Calculated properties

| compound | symmetry | theory | result |
|---|---|---|---|
| Ba2Au2Sn | C2/c | DFT (r2SCAN) | PDOS(E$_F$) of barium 5d orbitals per eV per atom of Ba 0.22; PDOS(E$_F$) of gold 5d orbitals per eV per atom of Au 0.035; PDOS(E$_F$) of tin 5s orbitals per eV per atom of Sn 0.019; PDOS(E$_F$) of tin 5p orbitals per eV per atom of Sn 0.23 |
| Ba$_4$Sb$_2$N | I4/mmm | r2SCAN+rVV10 | PDOS(E$_F$) of barium 5d orbitals per eV per atom of Ba 0.11; PDOS(E$_F$) of antimony 5s orbitals per eV per atom of Sb 0.003; PDOS(E$_F$) of antimony 5p orbitals per eV per atom of Sb 1.04; PDOS(E$_F$) of nitrogen 2p orbitals per eV per atom of N 0.42 |